Calculated properties

Compound & Method & Remark & Vibrational entropy S_vib at 300 K [k_B per atom] & Zero-point energy (ZPE) [meV per atom] \\
\hline
a-Al0.59Sc0.34Hf0.07O1.535 & r2SCAN+rVV10 & a learned potential made the glass & 1.83 & 81.9 \\
a-Si0.5B0.45P0.05O1.8 & r2SCAN+rVV10 & a learned potential made the glass; the cells have voids & 1.67 & 116 \\